Computed values

* Y2Zr5Ir3 in Cmc21: r2SCAN meta-GGA total spin moment 0.00 μB per formula unit
* AcPd in Pm-3m: r2SCAN meta-GGA net magnetic moment 0.00 μB/formula unit